DFT results

formula  symmetry  system  method  remark  result
BeCN2  I-4m2  hole carriers  HSE06 with spin–orbit coupling  -  Seebeck coefficient (1e+18 cm⁻³ doping, 900 K) 738 μV/K; Seebeck coefficient (1e+19 cm⁻³ doping, 900 K) 540 μV/K; Seebeck coefficient (1e+20 cm⁻³ doping, 900 K) 343 μV/K; Seebeck coefficient (1e+21 cm⁻³ doping, 900 K) 158 μV/K
Ca2N2F  C2/c  electrons as charge carriers  r2SCAN with spin–orbit coupling  The undoped crystal's own electrons and holes change the coefficient by 10 μV/K or more up to 10²¹ per cm³ at 300 K, up to 10²¹ at 600 K and up to 10²¹ at 900 K, and the second set's often at heavier doping and lower temperature too. Those values, of which some even have their sign reversed, hang on the overlap, and on giving electrons and holes the same relaxation time. r2SCAN can close a real gap. HSE06 gives these bands no gap  Seebeck coefficient (1e+18 cm⁻³ doping, 900 K) -3 μV/K; Seebeck coefficient (1e+19 cm⁻³ doping, 900 K) -3 μV/K; Seebeck coefficient (1e+20 cm⁻³ doping, 900 K) -2 μV/K; Seebeck coefficient (1e+21 cm⁻³ doping, 900 K) 5 μV/K
α-HgS  -  electrons as charge carriers  r2SCAN with spin–orbit coupling  -  Seebeck coefficient (1e+18 cm⁻³ doping, 900 K) -578 μV/K; Seebeck coefficient (1e+19 cm⁻³ doping, 900 K) -381 μV/K; Seebeck coefficient (1e+20 cm⁻³ doping, 900 K) -200 μV/K; Seebeck coefficient (1e+21 cm⁻³ doping, 900 K) -92 μV/K
β-Mg2P2O7  C2/m  hole carriers  HSE06 with spin–orbit coupling  -  Seebeck coefficient (1e+18 cm⁻³ doping, 900 K) 799 μV/K; Seebeck coefficient (1e+19 cm⁻³ doping, 900 K) 601 μV/K; Seebeck coefficient (1e+20 cm⁻³ doping, 900 K) 404 μV/K; Seebeck coefficient (1e+21 cm⁻³ doping, 900 K) 215 μV/K
RhSbO4  I41md  holes  r2SCAN with spin–orbit coupling  The undoped crystal's own electrons and holes change the coefficient by 10 μV/K or more up to 10¹⁸ per cm³ at 600 K and up to 10²⁰ at 900 K, and the second set's often at heavier doping and lower temperature too. Those values, of which some even have their sign reversed, hang on the gap, and on giving electrons and holes the same relaxation time. r2SCAN usually makes a gap too narrow. HSE06 gives these bands a gap of 1.98 eV  Seebeck coefficient (1e+18 cm⁻³ doping, 900 K) -371 μV/K; Seebeck coefficient (1e+19 cm⁻³ doping, 900 K) -26 μV/K; Seebeck coefficient (1e+20 cm⁻³ doping, 900 K) 428 μV/K; Seebeck coefficient (1e+21 cm⁻³ doping, 900 K) 248 μV/K
VCaF7  P2_1/m  electrons as charge carriers  r2SCAN with spin–orbit coupling  The electrons are so heavy that they may hop rather than move in bands, which the calculation assumes  Seebeck coefficient (1e+18 cm⁻³ doping, 900 K) -876 μV/K; Seebeck coefficient (1e+19 cm⁻³ doping, 900 K) -678 μV/K; Seebeck coefficient (1e+20 cm⁻³ doping, 900 K) -479 μV/K; Seebeck coefficient (1e+21 cm⁻³ doping, 900 K) -279 μV/K
Ba2Si3O8  P2_1  hole carriers  r2SCAN with spin–orbit coupling  The holes are so heavy that they may hop rather than move in bands, which the calculation assumes  Seebeck coefficient (1e+18 cm⁻³ doping, 900 K) 800 μV/K; Seebeck coefficient (1e+19 cm⁻³ doping, 900 K) 602 μV/K; Seebeck coefficient (1e+20 cm⁻³ doping, 900 K) 403 μV/K; Seebeck coefficient (1e+21 cm⁻³ doping, 900 K) 204 μV/K
MoW3Se4S4  P3m1  electrons as charge carriers  r2SCAN with spin–orbit coupling  The undoped crystal's own electrons and holes change the coefficient by 10 μV/K or more up to 10¹⁸ per cm³ at 900 K, and the second set's often at heavier doping and lower temperature too. Those values hang on the gap, and on giving electrons and holes the same relaxation time. r2SCAN usually makes a gap too narrow. HSE06 gives these bands a gap of 0.95 eV  Seebeck coefficient (1e+18 cm⁻³ doping, 900 K) -338 μV/K; Seebeck coefficient (1e+19 cm⁻³ doping, 900 K) -426 μV/K; Seebeck coefficient (1e+20 cm⁻³ doping, 900 K) -245 μV/K; Seebeck coefficient (1e+21 cm⁻³ doping, 900 K) -108 μV/K
BaSrInNbO6  F-43m  electrons  r2SCAN with spin–orbit coupling  -  Seebeck coefficient (1e+18 cm⁻³ doping, 900 K) -865 μV/K; Seebeck coefficient (1e+19 cm⁻³ doping, 900 K) -666 μV/K; Seebeck coefficient (1e+20 cm⁻³ doping, 900 K) -468 μV/K; Seebeck coefficient (1e+21 cm⁻³ doping, 900 K) -270 μV/K
hexagonal GaTe  P6_3/mmc  electrons as charge carriers  r2SCAN with spin–orbit coupling  The undoped crystal's own electrons and holes change the coefficient by 10 μV/K or more up to 10¹⁸ per cm³ at 600 K and up to 10¹⁹ at 900 K, and the second set's often at heavier doping and lower temperature too. Those values hang on the gap, and on giving electrons and holes the same relaxation time. r2SCAN usually makes a gap too narrow. HSE06 gives these bands a gap of 0.78 eV  Seebeck coefficient (1e+18 cm⁻³ doping, 900 K) -137 μV/K; Seebeck coefficient (1e+19 cm⁻³ doping, 900 K) -327 μV/K; Seebeck coefficient (1e+20 cm⁻³ doping, 900 K) -189 μV/K; Seebeck coefficient (1e+21 cm⁻³ doping, 900 K) -62 μV/K
SrSbF5  Pbcm  hole carriers  HSE06 with spin–orbit coupling  -  Seebeck coefficient (1e+18 cm⁻³ doping, 900 K) 785 μV/K; Seebeck coefficient (1e+19 cm⁻³ doping, 900 K) 586 μV/K; Seebeck coefficient (1e+20 cm⁻³ doping, 900 K) 389 μV/K; Seebeck coefficient (1e+21 cm⁻³ doping, 900 K) 201 μV/K
tetragonal WO3  P4/ncc  electrons  r2SCAN with spin–orbit coupling  -  Seebeck coefficient (1e+18 cm⁻³ doping, 900 K) -612 μV/K; Seebeck coefficient (1e+19 cm⁻³ doping, 900 K) -415 μV/K; Seebeck coefficient (1e+20 cm⁻³ doping, 900 K) -217 μV/K; Seebeck coefficient (1e+21 cm⁻³ doping, 900 K) -49 μV/K
ScInB2O6  R-3  hole carriers  HSE06 with spin–orbit coupling  -  Seebeck coefficient (1e+18 cm⁻³ doping, 900 K) 816 μV/K; Seebeck coefficient (1e+19 cm⁻³ doping, 900 K) 617 μV/K; Seebeck coefficient (1e+20 cm⁻³ doping, 900 K) 419 μV/K; Seebeck coefficient (1e+21 cm⁻³ doping, 900 K) 225 μV/K
BaZnSn2F8  P-1  electrons  HSE06 with spin–orbit coupling  -  Seebeck coefficient (1e+18 cm⁻³ doping, 900 K) -767 μV/K; Seebeck coefficient (1e+19 cm⁻³ doping, 900 K) -569 μV/K; Seebeck coefficient (1e+20 cm⁻³ doping, 900 K) -372 μV/K; Seebeck coefficient (1e+21 cm⁻³ doping, 900 K) -185 μV/K
AuCs3Ge4  Pmmn  hole carriers  r2SCAN with spin–orbit coupling  The undoped crystal's own electrons and holes change the coefficient by 10 μV/K or more up to 10¹⁸ per cm³ at 900 K, and the second set's often at heavier doping and lower temperature too. Those values hang on the gap, and on giving electrons and holes the same relaxation time. r2SCAN usually makes a gap too narrow. HSE06 gives these bands a gap of 1.24 eV  Seebeck coefficient (1e+18 cm⁻³ doping, 900 K) 512 μV/K; Seebeck coefficient (1e+19 cm⁻³ doping, 900 K) 535 μV/K; Seebeck coefficient (1e+20 cm⁻³ doping, 900 K) 342 μV/K; Seebeck coefficient (1e+21 cm⁻³ doping, 900 K) 155 μV/K
KNO2  Cm  hole carriers  HSE06 with spin–orbit coupling  -  Seebeck coefficient (1e+18 cm⁻³ doping, 900 K) 846 μV/K; Seebeck coefficient (1e+19 cm⁻³ doping, 900 K) 647 μV/K; Seebeck coefficient (1e+20 cm⁻³ doping, 900 K) 449 μV/K; Seebeck coefficient (1e+21 cm⁻³ doping, 900 K) 252 μV/K
kesterite ZnAg2GeSe4  -  electrons as charge carriers  r2SCAN with spin–orbit coupling  The undoped crystal's own electrons and holes change the coefficient by 10 μV/K or more up to 10¹⁸ per cm³ at 900 K, and the second set's often at heavier doping and lower temperature too. Those values hang on the gap, and on giving electrons and holes the same relaxation time. r2SCAN usually makes a gap too narrow. HSE06 gives these bands a gap of 1.23 eV  Seebeck coefficient (1e+18 cm⁻³ doping, 900 K) -314 μV/K; Seebeck coefficient (1e+19 cm⁻³ doping, 900 K) -179 μV/K; Seebeck coefficient (1e+20 cm⁻³ doping, 900 K) -81 μV/K
BaSr2AsN  P4/mmm  electrons  HSE06 with spin–orbit coupling  -  Seebeck coefficient (1e+18 cm⁻³ doping, 900 K) -210 μV/K; Seebeck coefficient (1e+19 cm⁻³ doping, 900 K) -302 μV/K; Seebeck coefficient (1e+20 cm⁻³ doping, 900 K) -155 μV/K
Ga2Rh2Sr  Fddd  electrons as charge carriers  HSE06 with spin–orbit coupling  -  Seebeck coefficient (1e+18 cm⁻³ doping, 900 K) -48 μV/K; Seebeck coefficient (1e+19 cm⁻³ doping, 900 K) -59 μV/K; Seebeck coefficient (1e+20 cm⁻³ doping, 900 K) -145 μV/K; Seebeck coefficient (1e+21 cm⁻³ doping, 900 K) -150 μV/K
PdLuAs  P-62m  electrons as charge carriers  HSE06 with spin–orbit coupling  -  Seebeck coefficient (1e+18 cm⁻³ doping, 900 K) 0 μV/K; Seebeck coefficient (1e+19 cm⁻³ doping, 900 K) -1 μV/K; Seebeck coefficient (1e+20 cm⁻³ doping, 900 K) -8 μV/K; Seebeck coefficient (1e+21 cm⁻³ doping, 900 K) -51 μV/K
Bi2OS2  P4/nmm  electrons as charge carriers  HSE06 with spin–orbit coupling  -  Seebeck coefficient (1e+18 cm⁻³ doping, 900 K) -156 μV/K; Seebeck coefficient (1e+19 cm⁻³ doping, 900 K) -344 μV/K; Seebeck coefficient (1e+20 cm⁻³ doping, 900 K) -182 μV/K; Seebeck coefficient (1e+21 cm⁻³ doping, 900 K) -61 μV/K
MgBa2O3  C2/c  electrons as charge carriers  r2SCAN with spin–orbit coupling  -  Seebeck coefficient (1e+18 cm⁻³ doping, 900 K) -731 μV/K; Seebeck coefficient (1e+19 cm⁻³ doping, 900 K) -533 μV/K; Seebeck coefficient (1e+20 cm⁻³ doping, 900 K) -335 μV/K; Seebeck coefficient (1e+21 cm⁻³ doping, 900 K) -145 μV/K
Rb2Pd(NO2)2Cl2  Cmce  holes  r2SCAN with spin–orbit coupling  -  Seebeck coefficient (1e+18 cm⁻³ doping, 900 K) 771 μV/K; Seebeck coefficient (1e+19 cm⁻³ doping, 900 K) 572 μV/K; Seebeck coefficient (1e+20 cm⁻³ doping, 900 K) 373 μV/K; Seebeck coefficient (1e+21 cm⁻³ doping, 900 K) 162 μV/K
PdK2C2  P-3m1  electrons as charge carriers  HSE06 with spin–orbit coupling  -  Seebeck coefficient (1e+18 cm⁻³ doping, 900 K) -640 μV/K; Seebeck coefficient (1e+19 cm⁻³ doping, 900 K) -442 μV/K; Seebeck coefficient (1e+20 cm⁻³ doping, 900 K) -249 μV/K; Seebeck coefficient (1e+21 cm⁻³ doping, 900 K) -88 μV/K